Computed values

hybrid DFT (HSE06) gives GeMoO4 [C2/m] a unit cell volume (Z = 4) of 242.2 Å³.
r2SCAN+D3(BJ)-ATM+SOC gives CaHg2 [P6/mmm] a unit cell volume (Z = 1) of 72.92 Å³.
DFT (r2SCAN) gives Pt5InGe [P4/mmm] a unit-cell volume of 114.5 Å³ and a number of formula units Z of 1.
DFT (r2SCAN) predicts that Pb2ScHf3N3 [Pmm2] has a conventional cell volume of 302.8 Å³ and a number of atoms in the cell of 18.
r2SCAN+rVV10 predicts that CaBeSi2S6 [I4/mcm] has a conventional cell volume of 842.8 Å³, a number of atoms in the cell of 40 and a volume per atom of 21.07 Å³.
DFT (r2SCAN) predicts that C3HfSi2 [Imm2] has a cell volume V of 144.2 Å³, a number of formula units Z of 2 and a volume per atom of 12.01 Å³.
r2SCAN+D4 predicts that Cl17P [R3] has a cell volume V (hexagonal axes, Z = 3) of 1480 Å³.
DFT (PBE) gives SrAg2 [Imma] a unit cell volume (Z = 4) of 316.1 Å³.
DFT (PBEsol) predicts that AsCd2H [P4/mmm] has a unit cell volume (Z = 1) of 71.76 Å³.
DFT (r2SCAN) gives lithium gallium disulfide (LiGaS2) [I-42d] (remark: doubtful: two programs disagree under PBEsol) a unit-cell volume (16 atoms) of 319.6 Å³ and a volume per atom of 19.98 Å³.
SevenNet-0 (machine-learned potential) gives α-elemental tin [Fd-3m] a unit-cell volume of 293.1 Å³ and a number of atoms in the cell of 8.
DFT (LDA) gives rock-salt SnSe [Fm-3m] a volume of the unit cell of 209.0 Å³ and a number of formula units Z of 4.
hybrid DFT (HSE06) gives B2BeO7Sm2 [P2_12_12_1] a conventional cell volume of 478.1 Å³ and a number of formula units Z of 4.
DFT (r2SCAN) predicts that Fe3Ni6O16Si3 [Cm] has a unit cell volume (Z = 2) of 545.4 Å³.
PET-OMat-S (machine-learned potential) gives Zr3Si3N8 [R-3m] a unit cell volume (hexagonal axes) of 466.8 Å³, a number of atoms in the cell of 42 and a volume per atom of 11.11 Å³.
DFT (r2SCAN) gives NbPt [Pmmm] a cell volume (12 atoms) of 198.4 Å³ and a volume per atom of 16.53 Å³.